Simulation summary

## In₄Sn (space group No. 12)
TM results
cell volume (10 atoms): 251.5 Å³